DFT results

| Crystal | Space group | System | Functional | Remark | Result |
|---|---|---|---|---|---|
| BaPtZnIn | #160 | substitutional Fe impurity at the Pt site, substituted fraction x = 1/8 | r²SCAN | - | substitution energy 2.64 eV |
| non-crystalline 37.6La₂O₃–22.4Al₂O₃–40HfO₂ (mol%) | - | - | r²SCAN+rVV10 | a learned potential made the glass | density 6.31 g/cm³ |
| Sr10Cu5WMo4O30 | C2/m | - | r²SCAN shifted to the HSE06 gap | - | refractive index at 589 nm (along b) 2.14; refractive index at 589 nm (at 35° from c) 2.39; refractive index at 589 nm (at 46° from a) 2.41 |
| Sr₂RuPt₃Ge₄ | #115 | - | r²SCAN | - | volume 19.3 Å³ per atom |